{"compound": "Al6O3N4", "space_group": "P63/mmc", "method": "a symmetry test for piezoelectricity", "highest piezoelectric coupling k² for thickness-longitudinal vibration [%]": 0.0, "largest d33 over all crystal orientations [pC/N]": 0.0, "magnitude of the longitudinal piezoelectric coefficient d33 along c [pC/N]": 0.0, "highest longitudinal piezoelectric stress constant [C m⁻²]": 0.00, "maximum e31,f [C m⁻²]": 0.00, "piezoelectric voltage coefficient g33 along the direction of its maximum [mV m/N]": 0.0}